| Formula | Space group | Method | Remark | Magnetic moment per formula unit [μB] |
|---|---|---|---|---|
| LiBa3Pu2O9 | Cm | r2SCAN meta-GGA | - | 1.00 |
| Mn3B | P6322 | r2SCAN meta-GGA | - | 0.00 |
| Ni₃MoO₄(TeO₃)₂ | P2₁2₁2₁, orthorhombic | r2SCAN+U | - | 0.00 |
| BiNiO₃ | R3c, rhombohedral | DFT (PBE) | other calculations of this phase find no net moment | 0.73 |
| CuZn10GaS12 | Cm | r2SCANh | - | 0.00 |
| CoPSe | Pbca, orthorhombic | r2SCAN+rVV10 | - | 0.00 |
| Co₂₁B₆Sb₂ | Fm3̄m, cubic | r2SCAN meta-GGA | - | 24.94 |
| TiAgAu₂Sn₂ | I4̄2d, tetragonal | r2SCAN meta-GGA | - | 0.00 |